At the HSE06 level, the (100) surface of orthorhombic Al3O3N in Pnma (terminated by half a plane of Al2O2, with AlON beneath, from the bulk band edges) shows a conduction band minimum below the vacuum level of 0.66 eV. At the r2SCAN level, a (0001)-oriented film of NiBa2F6 (film thickness ~9 Å, plane indexed on the ordered lattice, Ca replacing the outermost Ba atoms) shows a conduction band minimum below the vacuum level of 2.31 eV.